{"compound": "NbAg3Br2Cl6", "space_group": "C2/m, No. 12", "method": "r2SCAN+rVV10", "convex hull distance ΔE_hull [meV/atom]": 30, "E_coh per atom [eV per atom]": 3.28, "ρ_calc [g/cm3]": 4.35}
{"compound": "(113) Sn6CaBa surface", "space_group": "P4/mmm, No. 123", "method": "r2SCAN meta-GGA", "surface energy [J m-2]": 0.36}
{"compound": "MgCa2Si2", "space_group": "P4/mbm, No. 127", "method": "r2SCAN meta-GGA", "E_f [eV per atom]": -0.46}
{"compound": "(11-20) Bi3CuZr5 surface", "space_group": "P63/mcm, No. 193", "system": "outermost layer Zr, subsurface 2 Bi", "method": "r2SCAN meta-GGA", "work function φ [eV]": 3.93}